compound	symmetry	method	result
FeCaNa2Cl6	P1, no. 1	r²SCAN+U	site moments (Fe) 3.63 μB
Al2CuCl8	P2_1/c, no. 14	r²SCAN+rVV10	site moments (Cu) 0.58 μB